First-principles data

Calculations on Ca1 Sb2 Zn2 (space group P-3m1) (T = 300 K) with r²SCAN+rVV10 yield a median phonon group velocity (heat-carrying modes, κ_max direction) of 1.7 km/s and a median lifetime of heat-carrying phonons along the direction of highest thermal conductivity of 13 ps.
Calculations on As2 S2 Se1 (space group P21/c) with r²SCAN+rVV10 yield a percentage change in lattice constant a for a volume change of 1% of 0.72, a Δb/b (%) per 1% ΔV/V of 0.29 and a percent c-axis strain at 1% volumetric strain of -0.02.
With r²SCAN shifted to the HSE06 gap, we obtain for GeB3 (space group Imma) a calculated absorption onset energy minus bandgap of 0.35 eV, a threshold energy for direct absorption of 10 per micrometer of 2.99 eV, an α_dir(589 nm) of 0.00 per μm and a η_max of an ideal 0.5 μm thick solar cell (direct transitions only) of 8.6 %.
With r2SCAN, we obtain for Co1 Hf1 Zr1 (space group Ima2) a cell volume per atom of 18.3 A^3/atom.
With r²SCAN+rVV10, we obtain for CoIr2S5 (space group Pmn21) a cell volume per atom of 16.4 A^3/atom.
Experiment gives As (yellow) a formation enthalpy of 14.6 kJ/mol (relative to grey arsenic). With rev-vdW-DF2, we obtain for gray As (space group R-3m) a formation enthalpy of 0.00 eV per atom.
Calculations on Au4 Hf1 V1 (space group P4/mmm) with r2SCAN yield a DOS at EF with SOC of 0.35 per eV per atom.
Calculations on C10H4ClMnO4S (space group P-1) with r²SCAN+rVV10 shifted to the HSE06 gap yield a threshold energy for direct absorption of 1 per micrometer of 3.48 eV, a calculated absorption onset energy minus bandgap of 0.30 eV, a threshold energy for direct absorption of 10 per micrometer of 4.38 eV, an α_dir(589 nm) of 0.00 per μm and a η_max of an ideal 0.5 μm thick solar cell (direct transitions only) of 1.8 %.
With r2SCAN, we obtain for S_{P} (site 3 of 5) in Al2 As1 In4 P5 (space group Cm) (sublattice concentration 1/15) a lattice constant a of 17.90 angstrom, a cell parameter along the b axis of 4.090 angstrom, a c-axis length of 8.195 angstrom, a mean dopant-site bond length (CN = 4) of 2.572 angstrom and a change in average atomic volume of 0.080 %.
With r2SCAN, we obtain for Cr2Mn (space group I4/mmm) a bulk modulus B0 of 92 GPa.
With r²SCAN with HSE06 band edges, we obtain for Vac_{O} in Al10 O16 Zn1 (space group R3m) (on the 9b lattice site at 0.19, 0.81, 0.02) (remark: further charges may be stable) a 300 K emission peak width (FWHM) for capture of a CBM electron by the +2 charge state of 0.78 eV.
Calculations on Al1 S1 Si1 (space group R-3m) with r²SCAN+rVV10 yield a calculated minimum direct energy gap of 1.878 eV.
Calculations on MgPo2 (space group Pa-3) with r²SCAN+rVV10 yield a formation energy relative to the convex hull of 7 meV/atom, a cohesive energy Ec of 2.72 eV per atom, a crystal density of 7.65 g/cm³ and an E_form (SOC) of -0.407 eV per atom.
Calculations on Sc5SbS4 (space group Immm) with HSE06 yield a calculated band gap of 0.00 eV.
Calculations on BaCoRhO6 (space group P1) with HSE06 yield a calculated direct gap Eg^dir of 1.49 eV.
Calculations on an Au1 Cu4 Dy1(100) slab (space group F-43m) (half a plane of Au termination above 2 Cu) with r2SCAN yield a surface relaxation Δz of the outer Au atoms (relative to the slab center, outward positive) of -0.33 angstrom.
Calculations on Al3 La1 Ru1 (space group P63/mmc) with r2SCAN yield an average Bader charge of La of 1.25 e, an average Bader charge of Ru of -3.87 e and an average Bader charge of Al of 0.87 e.
With r2SCAN, we obtain for B substituting for Si at the TiN(111)/4H-SiC(0001) interface (3.05 x 10^14 cm^-2) (remark: the Fermi level reaches a band edge; the cell has a built-in field; an idealized interface; this method failed its lab check on Si and Ge) an electron SBH of 2.60 eV and a p-type SBH of 0.00 eV.
Calculations on Zn3Ta2O8 (space group C2/c) with r2SCAN yield a minimum Ta–O interatomic distance of 1.89 angstrom and a minimum Zn–O interatomic distance of 1.92 angstrom.
Calculations on K2 Na1 Se4 U1 (space group P2/m) with r²SCAN+rVV10 shifted to the HSE06 gap yield a calculated absorption onset energy minus bandgap of 0.19 eV, a threshold energy for direct absorption of 10 per micrometer of 2.59 eV, an α_dir(589 nm) of 3.3 per μm and a η_max of an ideal 0.5 μm thick solar cell (direct transitions only) of 20.1 %.
Calculations on Al_{Si} in O26 Si4 Sr3 Ta6 (space group P-62m) (in the growth regime where the defect forms most readily) with r²SCAN with HSE06 band edges (remark: further charges may be stable) yield a ΔEf(q = 0) with the Fermi energy at the VBM of 1.77 eV and a ΔEf(q = -1) with the Fermi energy at the VBM of 2.98 eV.
Calculations on Sn_{Si} in melt-quenched amorphous Si0.4N0.4O0.2 (site average) with HSE06 (remark: this method missed its lab check in oxides; a learned potential made the glass; only 1 of 6 sites gave a value) yield a vertical level position in the gap measured from EV, charge change +1 to 0 of 1.96 eV, a +1 → 0 charge transition level below the conduction band bottom, atoms fixed in the relaxed structure of charge state +1 of 2.75 eV, a vertical level position in the gap measured from EV, charge change 0 to +1 of -0.85 eV and a 0 → +1 charge transition level below the conduction band bottom, atoms fixed in the relaxed structure of charge state 0 of 5.56 eV.
With r2SCAN, we obtain for Li2ZnSnTe4 (space group I-4) (carriers: holes, per-atom: 0.05) a r2SCAN superconducting transition temperature at a doping of 0.05 holes per atom of 0.1 K, a superconducting Tc from an anisotropic r2SCAN calculation at a hole concentration of 0.05 per atom of 0.1 K, a λ (r2SCAN, 0.05 holes/atom) of 0.36 and a logarithmic average phonon frequency ω_log at 0.05 holes per atom in r2SCAN of 6.4 meV.
Calculations on a La3 O1 Si2(010) slab (space group Cmmm) with r²SCAN+rVV10 yield a surface energy per unit area of 0.76 J m⁻².
Calculations on I4/mmm TiAl3(001) on I-42d SiO2(001) with r²SCAN+rVV10 with HSE06 band edges (remark: this method failed a lab check: a barrier's change between two metals on one substrate) yield an Ec − EF at the interface of 2.95 eV and an EF − Ev at the interface of 4.87 eV.
Calculations on Ca3 Rh7 Zn2 (space group R-3m) with r2SCAN yield a spectral width of the indefinite-permittivity range of 0.00 eV and an interband ε2 averaged over 800–2500 nm of 59.
With PET-MAD-S 1.6 (machine-learned potential), we obtain for Be1 F6 Na1 Rb2 (space group Fm-3m) a formation enthalpy of -2.79 eV per atom.
Calculations on Li on Al's site next to Mg on Al's site in wurtzite AlN (space group P63mc) with HSE06 yield a pairing energy for (Li_{Al}–Mg_{Al})^{+1} from Li_{Al}^{+1} + Mg_{Al}^{0} (energy released on pairing) of 0.34 eV, a pairing energy for (Li_{Al}–Mg_{Al})^{0} from Li_{Al}^{0} + Mg_{Al}^{0} (energy released on pairing) of 0.47 eV, a pairing energy for (Li_{Al}–Mg_{Al})^{-1} from Li_{Al}^{0} + Mg_{Al}^{-1} (energy released on pairing) of 0.22 eV, a pairing energy for (Li_{Al}–Mg_{Al})^{-2} from Li_{Al}^{-1} + Mg_{Al}^{-1} (energy released on pairing) of -0.27 eV and a pairing energy for (Li_{Al}–Mg_{Al})^{-3} from Li_{Al}^{-2} + Mg_{Al}^{-1} (energy released on pairing) of -1.17 eV.
Calculations on Mg3Au4Zn2 (space group C2/m) with r2SCAN yield a DOS at the Fermi level of 0.26 per eV per atom.
With HSE06, we obtain for Cu1 Hf1 K1 S3 (space group Cmcm) an ε_inf of 5.89, a RI of 2.43, a birefringence of 0.628, a below-bandgap Fresnel reflectance of 0.173 and an electronic polarizability αe of 18.9 Å³ per formula unit.
Calculations on Mo8 V1 (space group I4/mmm) with PET-OMat-S (machine-learned potential) yield a bulk modulus B0 of 243 GPa.
With r²SCAN+U, we obtain for Co1 Ni1 O4 Si1 (space group Imma) a crystal density of 5.23 g/cm³ and an E_compound − E_competing phases of 14 meV/atom.